First-principles data

| compound | symmetry | functional | remark | result |
|---|---|---|---|---|
| W3GeSi5 | #8 | PET-OMAD-S (machine-learned potential) | - | unit cell volume (18 atoms) 245.4 Å³ |
| InGaSeTe | P1 | DFT (LDA) | doubtful: it relaxed to a cell whose proportions differ from the given one's by over 8% | unit cell volume 107.3 Å³; number of formula units Z 1 |
| B2AsSb | R3m | DFT-PBE | - | unit cell volume (hexagonal axes, Z = 3) 194.5 Å³; volume per atom 16.21 Å³ |
| MnSnF6 (manganese tin fluoride) | #225 | DFT-HSE06 | not the ground state | unit cell volume (Z = 4) 543.0 Å³; volume per atom 16.97 Å³ |
| CsRb3Ca2H8 | Amm2 | MACE-MPA-0+D3(BJ) (machine-learned potential) | - | unit cell volume (28 atoms) 584.6 Å³ |
| alpha-cristobalite SiO2 | - | BKS (force field) | - | unit cell volume (12 atoms) 158.1 Å³ |
| CaAgIn2 | R3m | optB88-vdW | - | unit cell volume (hexagonal axes) 316.0 Å³; number of atoms in the cell 12 |
| CrTaNb4N6 (chromium tantalum niobium nitride) | #156 | DFT-PBE | - | unit cell volume (12 atoms) 126.5 Å³ |
| Ba2Y2Sn2O (barium yttrium tin oxide) | #139 | OFR2 | - | unit cell volume (Z = 2) 413.6 Å³; volume per atom 29.54 Å³ |
| TiCu4As2P2 | #166 | r²SCAN+rVV10 | - | unit cell volume (hexagonal axes) 408.8 Å³; number of formula units Z 3 |
| IrCoZn6 | Pmm2 | MACE-MPA-0 (machine-learned potential) | - | unit cell volume (8 atoms) 108.5 Å³ |
| NaSnSi2As3 | #173 | DFT-r2SCAN | - | unit cell volume (14 atoms) 322.7 Å³ |
| In2GaAlN4 | I-4 | GFN1-xTB (tight binding) | - | unit cell volume 234.6 Å³; number of atoms in the cell 16 |
| Ti5SiCN3 | #44 | DFT-HSE06 | - | unit cell volume 215.0 Å³; number of atoms in the cell 20 |
| Al2PAs | P3m1 | DFT-HSE06 | - | unit cell volume 86.51 Å³; number of formula units Z 1; volume per atom 21.63 Å³ |
| ZnCuIr4Sn4 | C2/m | SevenNet-l3i5 (machine-learned potential) | - | unit cell volume (Z = 2) 371.7 Å³ |
| MnP-type NiSi | Pnma | DFT-r2SCAN | - | unit cell volume 95.12 Å³; number of formula units Z 4; volume per atom 11.89 Å³ |
| PbTiO2S | #123 | PET-MAD-S 1.6+D3(BJ) (machine-learned potential) | - | unit cell volume (5 atoms) 75.46 Å³ |
| BN | #187 | optB86b-vdW | - | unit cell volume (4 atoms) 35.30 Å³ |
| LaMgAl4 intermetallic | #216 | DFT-r2SCAN | - | unit cell volume (Z = 4) 500.4 Å³ |
| In4SbAs2P | #111 | DFT-PBEsol | - | unit cell volume 232.4 Å³; number of formula units Z 1 |
| Ca2PbS3 (calcium lead sulfide) | #71 | DFT-r2SCAN | - | unit cell volume (12 atoms) 293.4 Å³ |
| Pb2SeTe | #123 | GFN1-xTB (tight binding) | - | unit cell volume 113.1 Å³; number of atoms in the cell 4 |
| TiPt3Cu2 intermetallic | #65 | DFT-r2SCAN | - | unit cell volume (12 atoms) 167.6 Å³ |